With r2SCAN+rVV10, we obtain for tetragonal BiLaOS2 a unit cell volume (10 atoms) of 227.2 Å³.
With PBE, we obtain for double perovskite CaBa2TeO6 a unit cell volume of 611.4 Å³ and a number of formula units Z of 4.